We ran rMS-RPBEl on Ti4WIn3 (space group P4/mmm) (remark: doubtful: it includes the strain energy of another functional's geometry) and found that its ΔEf is -0.18 eV per atom.
We ran r2SCAN on Rb3NbO4 (space group #121) and found that its hole conductivity effective mass (directional harmonic mean) is 3.855 m_0, its Voigt–Reuss–Hill shear modulus is 7.84 GPa, its modulus of elasticity (Hill average) is 21.73 GPa, its C11 is 41.89 GPa and its C12 is 25.34 GPa.
When Ag3In deposited on AlGaN2(0001) is calculated with r2SCAN, the specific interfacial energy is 1.12 J m⁻².
We ran MACE-MPA-0 (machine-learned potential) on VInO2 (space group #166) and found that its minimum optical phonon frequency ω_min at the Γ point (imaginary modes negative) is 51.33 cm⁻¹.